First-principles data

Bi7O24Ti6Y (P1), gap: own, wavelength: 633, pitch: 285, height: 316 by r²SCAN, with independent particles => film's refractive index n at 633 nm 2.61, film's extinction coefficient k at 633 nm 0.00